With r2SCAN, we obtain for Y4SiSe3 (space group Cmmm, No. 65) an imaginary part of the interband dielectric function at 0.5 eV of 9.6, an imaginary part of the interband dielectric function at 0.75 eV of 8.9, an imaginary part of the interband dielectric function at 1 eV of 4.6, an imaginary part of the interband dielectric function at 1.25 eV of 3.5, an imaginary part of the interband dielectric function at 1.5 eV of 3.2 and an imaginary part of the interband dielectric function at 2 eV of 5.8.
Calculations on Y8PtP3Se4 (space group R-3m, No. 166) with r2SCAN yield an imaginary part of the interband dielectric function at 0.5 eV of 39, an imaginary part of the interband dielectric function at 0.75 eV of 29, an imaginary part of the interband dielectric function at 1 eV of 19, an imaginary part of the interband dielectric function at 1.25 eV of 7.2, an imaginary part of the interband dielectric function at 1.5 eV of 4.0 and an imaginary part of the interband dielectric function at 2 eV of 3.3.
Calculations on Ca3Cu4Sn4 (space group C2/m, No. 12) with r2SCAN yield an imaginary part of the interband dielectric function at 0.5 eV of 38, an imaginary part of the interband dielectric function at 0.75 eV of 30, an imaginary part of the interband dielectric function at 1 eV of 23, an imaginary part of the interband dielectric function at 1.25 eV of 20, an imaginary part of the interband dielectric function at 1.5 eV of 16 and an imaginary part of the interband dielectric function at 2 eV of 14.
Calculations on Sc5NbZn4 (space group P4/mmm) with r2SCAN yield an imaginary part of the interband dielectric function at 3 eV of 12 and an imaginary part of the interband dielectric function at 5 eV of 6.9.
Calculations on ordered Mg0.25Zn0.75Au (space group P4/mmm, No. 123) with r2SCAN yield an imaginary part of the interband dielectric function at 0.5 eV of 41, an imaginary part of the interband dielectric function at 0.75 eV of 17, an imaginary part of the interband dielectric function at 1 eV of 22, an imaginary part of the interband dielectric function at 1.25 eV of 16, an imaginary part of the interband dielectric function at 1.5 eV of 11 and an imaginary part of the interband dielectric function at 2 eV of 15.
With r2SCAN, we obtain for LaBi2O4Te (space group P4/mmm) an imaginary part of the interband dielectric function at 3 eV of 2.9 and an imaginary part of the interband dielectric function at 5 eV of 12.
Calculations on LiMgPdSn-type MnFeCoGe with r2SCAN yield an imaginary part of the interband dielectric function at 3 eV of 15 and an imaginary part of the interband dielectric function at 5 eV of 9.1.
Calculations on La2YCBi (space group P4/mmm, No. 123) with r2SCAN+rVV10 yield an imaginary part of the interband dielectric function at 0.5 eV of 13, an imaginary part of the interband dielectric function at 0.75 eV of 21, an imaginary part of the interband dielectric function at 1 eV of 25, an imaginary part of the interband dielectric function at 1.25 eV of 19, an imaginary part of the interband dielectric function at 1.5 eV of 11 and an imaginary part of the interband dielectric function at 2 eV of 6.0.
With r2SCAN, we obtain for SrAgInSn2 (space group I-4m2) an imaginary part of the interband dielectric function at 3 eV of 17 and an imaginary part of the interband dielectric function at 5 eV of 4.6.
Calculations on Zr12IrIn3 (space group P4/mmm, No. 123) with r2SCAN yield an imaginary part of the interband dielectric function at 3 eV of 13 and an imaginary part of the interband dielectric function at 5 eV of 8.4.
With r2SCAN, we obtain for Mg2GaBi (space group P4/mmm, No. 123) an imaginary part of the interband dielectric function at 3 eV of 11 and an imaginary part of the interband dielectric function at 5 eV of 3.4.
With r2SCAN, we obtain for Ca3Ni4Ge4 (space group I-43m, No. 217) an imaginary part of the interband dielectric function at 0.5 eV of 42, an imaginary part of the interband dielectric function at 0.75 eV of 21, an imaginary part of the interband dielectric function at 1 eV of 18, an imaginary part of the interband dielectric function at 1.25 eV of 19, an imaginary part of the interband dielectric function at 1.5 eV of 32 and an imaginary part of the interband dielectric function at 2 eV of 17.
With r2SCAN, we obtain for BaPt2SnAs (space group P21/m, No. 11) an imaginary part of the interband dielectric function at 0.5 eV of 39, an imaginary part of the interband dielectric function at 0.75 eV of 34, an imaginary part of the interband dielectric function at 1 eV of 27, an imaginary part of the interband dielectric function at 1.25 eV of 29, an imaginary part of the interband dielectric function at 1.5 eV of 26 and an imaginary part of the interband dielectric function at 2 eV of 13.
With r2SCAN, we obtain for SrCu6Ge2 (space group P4/mmm, No. 123) an imaginary part of the interband dielectric function at 0.5 eV of 47, an imaginary part of the interband dielectric function at 0.75 eV of 52, an imaginary part of the interband dielectric function at 1 eV of 30, an imaginary part of the interband dielectric function at 1.25 eV of 25, an imaginary part of the interband dielectric function at 1.5 eV of 16 and an imaginary part of the interband dielectric function at 2 eV of 15.
Calculations on W8Mn (space group I4/mmm) with r2SCAN yield an imaginary part of the interband dielectric function at 0.5 eV of 86, an imaginary part of the interband dielectric function at 0.75 eV of 66, an imaginary part of the interband dielectric function at 1 eV of 48, an imaginary part of the interband dielectric function at 1.25 eV of 35, an imaginary part of the interband dielectric function at 1.5 eV of 30 and an imaginary part of the interband dielectric function at 2 eV of 23.
With r2SCAN, we obtain for Sc8Se3S4 (space group C2/m, No. 12) an imaginary part of the interband dielectric function at 3 eV of 3.3 and an imaginary part of the interband dielectric function at 5 eV of 5.3.
With r2SCAN+rVV10, we obtain for Ba2Sc2Bi2As (space group I4/mmm, No. 139) an imaginary part of the interband dielectric function at 3 eV of 11 and an imaginary part of the interband dielectric function at 5 eV of 5.8.
With r2SCAN, we obtain for Zr3Cu6Ga5 (space group Immm, No. 71) an imaginary part of the interband dielectric function at 0.5 eV of 71, an imaginary part of the interband dielectric function at 0.75 eV of 48, an imaginary part of the interband dielectric function at 1 eV of 36, an imaginary part of the interband dielectric function at 1.25 eV of 32, an imaginary part of the interband dielectric function at 1.5 eV of 22 and an imaginary part of the interband dielectric function at 2 eV of 19.
With r2SCAN, we obtain for ScFe4Zn (space group F-43m, No. 216) an imaginary part of the interband dielectric function at 3 eV of 13 and an imaginary part of the interband dielectric function at 5 eV of 7.7.
With r2SCAN, we obtain for Ti2NbGe2 (space group P4/mbm, No. 127) an imaginary part of the interband dielectric function at 3 eV of 15 and an imaginary part of the interband dielectric function at 5 eV of 10.
Calculations on C14 YMg2 (space group P63/mmc, No. 194) with r2SCAN yield an imaginary part of the interband dielectric function at 0.5 eV of 117, an imaginary part of the interband dielectric function at 0.75 eV of 53, an imaginary part of the interband dielectric function at 1 eV of 32, an imaginary part of the interband dielectric function at 1.25 eV of 16, an imaginary part of the interband dielectric function at 1.5 eV of 9.4 and an imaginary part of the interband dielectric function at 2 eV of 9.2.
Calculations on DyNiGe2 (space group Cmcm) with r2SCAN yield an imaginary part of the interband dielectric function at 3 eV of 13 and an imaginary part of the interband dielectric function at 5 eV of 11.
With r2SCAN, we obtain for Ni2RhGe (space group P4/mmm) an imaginary part of the interband dielectric function at 0.5 eV of 66, an imaginary part of the interband dielectric function at 0.75 eV of 48, an imaginary part of the interband dielectric function at 1 eV of 57, an imaginary part of the interband dielectric function at 1.25 eV of 49, an imaginary part of the interband dielectric function at 1.5 eV of 41 and an imaginary part of the interband dielectric function at 2 eV of 31.
Calculations on Sr2PdZn3Sn4 (space group P-4m2) with r2SCAN yield an imaginary part of the interband dielectric function at 0.5 eV of 54, an imaginary part of the interband dielectric function at 0.75 eV of 35, an imaginary part of the interband dielectric function at 1 eV of 31, an imaginary part of the interband dielectric function at 1.25 eV of 15, an imaginary part of the interband dielectric function at 1.5 eV of 10 and an imaginary part of the interband dielectric function at 2 eV of 16.
With r2SCAN, we obtain for V3Fe (space group Pm-3n) an imaginary part of the interband dielectric function at 3 eV of 18 and an imaginary part of the interband dielectric function at 5 eV of 11.
With r2SCAN, we obtain for RhAu2Zn5 (space group I4/mmm, No. 139) an imaginary part of the interband dielectric function at 3 eV of 12 and an imaginary part of the interband dielectric function at 5 eV of 7.4.
Calculations on BaCu2Au9 (space group I41/amd, No. 141) with r2SCAN yield an imaginary part of the interband dielectric function at 3 eV of 7.9 and an imaginary part of the interband dielectric function at 5 eV of 4.5.
Calculations on SrMgAuSn2 (space group I-4m2, No. 119) with r2SCAN yield an imaginary part of the interband dielectric function at 0.5 eV of 10, an imaginary part of the interband dielectric function at 0.75 eV of 12, an imaginary part of the interband dielectric function at 1 eV of 13, an imaginary part of the interband dielectric function at 1.25 eV of 18, an imaginary part of the interband dielectric function at 1.5 eV of 21 and an imaginary part of the interband dielectric function at 2 eV of 15.
Calculations on TbRh3B2 (space group P6/mmm, No. 191) with r2SCAN yield an imaginary part of the interband dielectric function at 0.5 eV of 38, an imaginary part of the interband dielectric function at 0.75 eV of 41, an imaginary part of the interband dielectric function at 1 eV of 27, an imaginary part of the interband dielectric function at 1.25 eV of 26, an imaginary part of the interband dielectric function at 1.5 eV of 28 and an imaginary part of the interband dielectric function at 2 eV of 15.
With r2SCAN, we obtain for Ni2RuZn (space group P4/mmm, No. 123) an imaginary part of the interband dielectric function at 3 eV of 15 and an imaginary part of the interband dielectric function at 5 eV of 7.1.
With r2SCAN, we obtain for Fe2Rh (space group Cmmm, No. 65) an imaginary part of the interband dielectric function at 3 eV of 21 and an imaginary part of the interband dielectric function at 5 eV of 6.8.
Calculations on Ta3PtN (space group P21/m, No. 11) with r2SCAN yield an imaginary part of the interband dielectric function at 0.5 eV of 72, an imaginary part of the interband dielectric function at 0.75 eV of 46, an imaginary part of the interband dielectric function at 1 eV of 32, an imaginary part of the interband dielectric function at 1.25 eV of 26, an imaginary part of the interband dielectric function at 1.5 eV of 27 and an imaginary part of the interband dielectric function at 2 eV of 20.